DFT results

formula; symmetry; method; energy of mixing from AlN and GaN in the Fm-3m structure [meV/atom]
AlGaN₂; P4/mmm, No. 123; PET-OMAD-S (machine-learned potential); 30.46